DFT results

At the r2SCAN meta-GGA level, CaScAu2Si2 [P-6m2] shows a volume of the unit cell (6 atoms) of 115.5 Å³. At the BEEF-vdW level, tetragonal Ba1 La1 N5 Ti2 [P4/mmm] shows a unit-cell volume of 131.1 Å³ and a number of formula units Z of 1. At the r2SCAN meta-GGA level, Sr6Ga2RuO12 [C2/m] shows a cell volume V of 570.4 Å³ and a number of formula units Z of 2. According to r2SCAN+rVV10, monoclinic C12H26O2 [P2_1/c] has a cell volume of 565.6 Å³, a number of formula units Z of 2 and a volume per atom of 7.070 Å³. At the PET-OMAD-S (machine-learned potential) level, tetragonal Mg1 Rh1 Zr2 [P4mm] shows a unit cell volume (4 atoms) of 76.50 Å³. At the r2SCAN meta-GGA level, monoclinic Cr2 H5 [C2/c] shows a unit cell volume of 214.5 Å³, a number of atoms in the cell of 28 and a volume per atom of 7.660 Å³. At the r2SCAN meta-GGA level, monoclinic Al1 Ga1 In1 Ir2 Pd1 Ta3 [Pm] shows a unit cell volume (9 atoms) of 145.7 Å³. According to r2SCAN meta-GGA, CdAlInGeSbAs3 [P1] has a unit-cell volume (Z = 1) of 214.9 Å³ and a volume per atom of 26.86 Å³. At the GGA-PBEsol level, rhombohedral lithium metaphosphate [R-3c] shows a cell volume (hexagonal axes) of 318.1 Å³, a number of atoms in the cell of 30 and a volume per atom of 10.60 Å³. According to r2SCAN meta-GGA, orthorhombic B1 N2 Na1 Sr1 [Aem2] has a unit cell volume of 310.4 Å³ and a number of formula units Z of 4. At the GGA-PBEsol level, monoclinic Cs1 In1 Se3 [P2_1/c] shows a unit cell volume of 692.5 Å³ and a number of formula units Z of 4. According to MACE-MPA-0 (machine-learned potential), rhombohedral Mn2 O6 Pb1 Zr1 [R3] has a volume of the unit cell (hexagonal axes) of 383.9 Å³, a number of formula units Z of 3 and a volume per atom of 12.80 Å³. At the GGA-PBEsol level, monoclinic Al2 Ge1 O7 Si1 [Cm] shows a cell volume of 231.4 Å³, a number of formula units Z of 2 and a volume per atom of 10.52 Å³. At the GGA-PBEsol level, tetragonal barium iron niobate [P4/mmm] shows a cell volume of 131.7 Å³ and a number of atoms in the cell of 10. According to r2SCAN meta-GGA, cubic dicobalt silicide [Fm-3m] has a unit cell volume (Z = 4) of 143.2 Å³. According to optB86b-vdW, CeNi [Pm-3m] has a volume of the conventional unit cell (2 atoms) of 38.62 Å³. At the PET-OMAD-S (machine-learned potential) level, hexagonal In5 Sr1 [P6/mmm] shows a volume of the conventional unit cell of 159.3 Å³, a number of atoms in the cell of 6 and a volume per atom of 26.55 Å³. At the r2SCAN meta-GGA level, HfTiAu [P4/nmm] shows a cell volume V (6 atoms) of 111.3 Å³. According to OFR2, monoclinic Au1 Ge1 P3 Si1 [Cm] has a volume of the conventional unit cell (Z = 2) of 237.0 Å³. According to PET-MAD-S 1.6+D3(BJ) (machine-learned potential), trigonal S4 Sn1 Ti1 [P-3m1] has a unit cell volume of 126.4 Å³ and a number of formula units Z of 1. At the r2SCAN meta-GGA level, orthorhombic Pt1 Sr1 Zn1 [Pnma] shows a cell volume V (Z = 4) of 261.0 Å³. According to DFT-LDA, monoclinic Co1 Ni3 Si8 [C2/m] has a cell volume V (24 atoms) of 302.2 Å³ and a volume per atom of 12.59 Å³. At the GGA-PBE level, monoclinic ordered NiGe0.25Si0.75 [Pm] shows a unit cell volume of 100.9 Å³ and a number of atoms in the cell of 8. According to r2SCAN meta-GGA, monoclinic Ag1 O5 P1 Sn1 [C2/c] has a unit cell volume of 397.8 Å³, a number of formula units Z of 4 and a volume per atom of 12.43 Å³.